First-principles data

Cs5GdO4 (Cm, No. 8), interstitial O; r²SCAN; binding energy (BE) of one additional O atom: 0.93 eV; effective volume of one added oxygen atom: 7.2 Å^3; net cell magnetic moment change ΔM for one added O atom: 0.00 Bohr magnetons
K6Zn2O5 (C2/m, No. 12), interstitial O; r²SCAN; binding energy (BE) of one additional O atom: 0.36 eV; effective volume of one added oxygen atom: 7.2 Å^3; net cell magnetic moment change ΔM for one added O atom: 0.00 Bohr magnetons